DFT results

* SrPdAl2 in Cmcm: r²SCAN, for the best-conducting or the mean polarisation lowest plasmon energy ħω_p (highest-conductivity or averaged polarization) 12.34 eV